Simulation summary

At the r2SCAN level, Ti3Ru2Zn in P4/mmm shows a plasma energy of 2.68 eV, an rms electron group velocity at EF of 4.66 ×10⁵ m/s, a resistivity–mean free path product (ρλ) of 35.7 ×10⁻¹⁶ Ω m², a minimum plasma frequency of 2.64 eV, a ħω_p (max) of 2.71 eV and a resistivity scaling figure of merit ρλ for the best axis of 34.9 ×10⁻¹⁶ Ω m².

At the r2SCAN level, cubic perovskite strontium hafnate shows a calculated bandgap of 4.37 eV. When it is measured, the band gap is 6.1 eV (cubic perovskite).

At the r2SCAN+rVV10 level, a configurationally random alloy of ZrS2.667Se0.333 in P2_1/m shows a volume per atom of 21.3 Å^3/atom.

According to PBEsol+DMFT, rhombohedral zirconium titanium nitride (ZrTi4N2) in R-3m has a long-time d-shell moment in the paramagnet (maximum over sites) of 0.174 Bohr magnetons and an instantaneous d-shell moment (maximum over sites) of 1.568 Bohr magnetons.

At the r2SCAN+U level, triclinic barium vanadium oxide (BaV3O8) in P-1 shows a phonon cutoff frequency of 958 cm-1, a highest long-wavelength LO phonon frequency ωLO of 951 cm-1, an average phonon frequency ⟨ω⟩ of 381 cm-1, a θD (from mean phonon frequency) of 731 K, a widest gap in the phonon density of states of 133 cm-1 and a zero-point energy of 70.8 meV per atom.

According to r2SCAN+rVV10, monoclinic AsMnS4 in C2/m (T/K = 600) (remark: metallic, and in good metals electrons carry most of the heat; the lattice part leaves out scattering by electrons, so may be too high) has an a-axis κph within one 100 nm crystallite of 0.77 W m⁻¹ K⁻¹, a b-axis κph within one 100 nm crystallite of 7.4 W m⁻¹ K⁻¹ and a lattice thermal conductivity along the c axis within a single 100 nm grain of 7.3 W m⁻¹ K⁻¹.

At the HSE06 level, orthorhombic ZnGeN2 in Pna21 shows a calculated bandgap of 3.25 eV. Measurements on it find a band gap of 3.3 eV (orthorhombic).

At the r2SCAN + SOC level, n-type conduction in monoclinic Ga2SSe2 in Cc shows a peak thermoelectric power factor per relaxation time at 300 K of 1.9 ×10¹⁰ W/(m K² s), a peak thermoelectric power factor per relaxation time at 600 K of 11 ×10¹⁰ W/(m K² s) and a peak thermoelectric power factor per relaxation time at 900 K of 27 ×10¹⁰ W/(m K² s).